crystal; symmetry; method; result
KCu₃Se₃; Pm3̄n, No. 223; r2SCAN+rVV10; "unit cell volume (14 atoms) 304.9 Å³; volume per atom 21.78 Å³"
aluminum; R3̄m, No. 166; r2SCAN; volume of the unit cell (hexagonal axes, 36 atoms) 840.0 Å³
Co₂PtNi₂; R3m, No. 160; PET-OMat-S (machine-learned potential); "volume of the conventional unit cell (hexagonal axes) 181.3 Å³; number of atoms in the cell 15; volume per atom 12.09 Å³"
Ba3GaO; Pm-3m; r2SCAN; "conventional cell volume 160.2 Å³; number of formula units Z 1"
Ga₃AlO₆; Cm, No. 8; CHGNet 0.3.0 (machine-learned potential); "conventional cell volume (20 atoms) 213.8 Å³; volume per atom 10.69 Å³"
bixbyite-type thulium(III) sulfide; -; RPBE; cell volume (80 atoms) 2038 Å³
Li₅GeN₃; C222₁, No. 20; r2SCAN+rVV10; unit-cell volume (Z = 4) 324.7 Å³
Sc₃BO₆; Pnma, No. 62; r2SCAN; "unit cell volume 433.6 Å³; number of atoms in the cell 40; volume per atom 10.84 Å³"
Sr₄GaSi₃; Pmm2, No. 25; PET-MAD-S 1.6 (machine-learned potential); "cell volume V (Z = 1) 228.0 Å³; volume per atom 28.50 Å³"
BaSn₂Bi₂; R3̄m, No. 166; r2SCAN; volume of the conventional unit cell (hexagonal axes, 15 atoms) 549.1 Å³
SiGe; R3̄m, No. 166; PBE; "cell volume V (hexagonal axes) 264.5 Å³; number of formula units Z 6; volume per atom 22.04 Å³"
Ta₂AlC MAX phase; P6₃/mmc, No. 194; PBEsol; cell volume V (Z = 2) 112.9 Å³
GaSnO₂; C2/m, No. 12; r2SCAN+rVV10; "cell volume 2384 Å³; number of atoms in the cell 160"
Ca3Al3N5; P-1; HSE06; "volume of the conventional unit cell 290.0 Å³; number of formula units Z 2; volume per atom 13.18 Å³"
Cu₅AuAgIn₅; Cm, No. 8; PBEsol; "unit-cell volume 434.6 Å³; number of formula units Z 2; volume per atom 18.11 Å³"
Cu₂Al; C2/c, No. 15; PET-OMAD-S (machine-learned potential); "volume of the unit cell 147.0 Å³; number of formula units Z 4; volume per atom 12.25 Å³"
Cs₂NiBrCl₅; I4mm, No. 107; HSE06; "cell volume (18 atoms) 571.8 Å³; volume per atom 31.76 Å³"
Cs2MnF4; I4/mmm; r2SCAN+rVV10; cell volume V (Z = 2) 268.8 Å³
Li₄CaSb₂; R3̄m, No. 166; MS-PBEl; cell volume (hexagonal axes, 21 atoms) 469.1 Å³
CdMoTeO6; P-421m; r2SCAN+D4; "conventional cell volume 252.0 Å³; number of atoms in the cell 18"
silver(I) oxide; Fm3̄m, No. 225; MS-PBEl; "unit-cell volume (Z = 4) 190.6 Å³; volume per atom 15.88 Å³"
NaBC; P6̄m2, No. 187; LDA; "cell volume 27.67 Å³; number of atoms in the cell 3"
HgGe₂SnSe₄; Cmmm, No. 65; r2SCAN; "cell volume 382.2 Å³; number of atoms in the cell 16"
WO3; P4/nmm; LDA; "volume of the unit cell 108.9 Å³; number of atoms in the cell 8"
Li₂Ba₂BiSb; Imma, No. 74; r2SCAN; "unit-cell volume 766.8 Å³; number of formula units Z 4; volume per atom 31.95 Å³"
sodium iron trifluoride; Cmcm, No. 63; PBE; "unit-cell volume (Z = 4) 245.4 Å³; volume per atom 12.27 Å³"
full-Heusler MnCo₂Si; -; LDA; unit cell volume (16 atoms) 166.6 Å³
Zn2SeS; P-4m2; HSE06+D3; "unit cell volume 82.64 Å³; number of formula units Z 1"
BaBiSe2F; P4/nmm; optB86b-vdW; "volume of the conventional unit cell 270.1 Å³; number of atoms in the cell 10"
TiIr; Cmcm, No. 63; PBE; "cell volume V 124.6 Å³; number of formula units Z 4; volume per atom 15.58 Å³"
YZnAs; P-6m2; LDA; cell volume (Z = 1) 56.20 Å³
Mg2AsI; R3m; PBEsol+D3; "volume of the unit cell (hexagonal axes) 359.4 Å³; number of atoms in the cell 12"